Simulation summary

Within r²SCAN, KGe<sub>3</sub>TaO<sub>9</sub> in No. 188 is found to have a low-frequency dielectric constant of 9.6.
Within PBEsol, Ra<sub>3</sub>Sr<sub>2</sub>CaSe<sub>3</sub>Te<sub>3</sub> in No. 8 is found to have a low-frequency dielectric constant of 13.1.
Within r²SCAN, CaCu<sub>2</sub>SiTe<sub>4</sub> in No. 121 is found to have a low-frequency dielectric constant of 10.6.
Within r²SCAN0, AlTaO<sub>4</sub> in No. 12 is found to have a low-frequency dielectric constant of 10.5.
CsTlO<sub>2</sub> in No. 166 was studied in r²SCAN, where its low-frequency dielectric constant equals 16.4.
SbPO4 in P21/m was studied in r²SCAN and r²SCAN+rVV10, where its low-frequency dielectric constant equals 16.3.
Within r²SCAN+U and HSE06, hexagonal FeInO3 in P63/mmc is found to have a low-frequency dielectric constant of 14.3.
Within r²SCAN, Mg<sub>2</sub>ZnC<sub>3</sub>N<sub>6</sub> in No. 12 is found to have a low-frequency dielectric constant of 10.8.
Within r²SCAN, monoclinic MgGaScSe2Te2 in #5 (same cell size and shape as MgGaAlSe2Te2) is found to have a low-frequency dielectric constant of 9.8.
Sn<sub>3</sub>PbCl<sub>8</sub> in No. 8 was studied in PBEsol, where its low-frequency dielectric constant equals 30.9.
Ba<sub>6</sub>Te<sub>2</sub>Se<sub>3</sub>S in No. 12 was studied in r²SCAN and r²SCAN+rVV10, where its low-frequency dielectric constant equals 12.7.
PdF<sub>2</sub> in No. 205 was studied in r²SCAN and HSE06, where its low-frequency dielectric constant equals 6.4.
Within r²SCAN, BaSr<sub>2</sub>TiO<sub>5</sub> in No. 71 is found to have a low-frequency dielectric constant of 47.7.
Within PBEsol, In<sub>2</sub>Al<sub>5</sub>As<sub>4</sub>P<sub>3</sub> in No. 160 (-0.5% biaxial strain in the (0001) plane) (remark: doubtful) is found to have a low-frequency dielectric constant of 12.1.
Within PBEsol, y-Y<sub>2</sub>Si<sub>2</sub>O<sub>7</sub> is found to have a low-frequency dielectric constant of 9.9.
Ba<sub>4</sub>SeTe<sub>3</sub> in No. 65 (-0.8% biaxial strain in the (001) plane) was studied in r²SCAN, where its low-frequency dielectric constant equals 12.0.
Within r²SCAN+U and HSE06, brownmillerite Ca<sub>2</sub>FeGaO<sub>5</sub> is found to have a low-frequency dielectric constant of 15.7.
Gd<sub>2</sub>W<sub>3</sub>O<sub>12</sub> in No. 60 was studied in r²SCAN, with HSE06's ε∞, where its low-frequency dielectric constant equals 6.3.
Within r²SCAN+rVV10, LiAlF<sub>4</sub> in No. 14 is found to have a low-frequency dielectric constant of 6.0.
Zr<sub>5</sub>Sn<sub>3</sub>O<sub>16</sub> in No. 1 was studied in PBEsol, where its low-frequency dielectric constant equals 21.5.
Within r²SCAN, ScAgW<sub>2</sub>O<sub>8</sub> in No. 119 (at 7.5 GPa) is found to have a low-frequency dielectric constant of 12.0.
Within r²SCAN, CuGaTeS in No. 24 is found to have a low-frequency dielectric constant of 12.3.
KScTeSe in No. 1 was studied in r²SCAN, where its low-frequency dielectric constant equals 14.4.
Within r²SCAN, enargite-type Cu<sub>3</sub>PS<sub>4</sub> (-1% biaxial strain in the (010) plane) is found to have a low-frequency dielectric constant of 9.9.
Ba<sub>2</sub>LuNbO<sub>6</sub> in No. 225 was studied in r²SCAN (remark: has imaginary modes), where its low-frequency dielectric constant equals 45.7.
Within r²SCAN, scheelite-type LuVO<sub>4</sub> in No. 88 (-2.4% biaxial strain in the (110) plane) is found to have a low-frequency dielectric constant of 16.4.
BaYSe2F in P4/mmm (-3% biaxial strain in the (001) plane) was studied in PBEsol, where its low-frequency dielectric constant equals 27.7.
Within r²SCAN, KBaInMoO6 in F-43m is found to have a low-frequency dielectric constant of 25.4.
Na<sub>3</sub>SrB<sub>5</sub>O<sub>10</sub> in No. 2 was studied in r²SCAN, where its low-frequency dielectric constant equals 7.3.
Within r²SCAN and HSE06, CuZn<sub>2</sub>TeO<sub>6</sub> in No. 14 is found to have a low-frequency dielectric constant of 15.0.
Within PBEsol, LuNbO4 in I41/amd (at 6 GPa) is found to have a low-frequency dielectric constant of 14.0. In the lab, LuNbO4 (C2/c) at ambient pressure shows a static permittivity of 17.4 (ceramic, microwave frequency (GHz)).
MgLaNO in No. 26 was studied in r²SCAN, where its low-frequency dielectric constant equals 15.6.